In3BP4 [#215] by DFT (LDA) (remark: doubtful: it includes the strain energy of another functional's geometry) => E_mix (ref. InP and BP, both F-43m) 192.0 meV atom⁻¹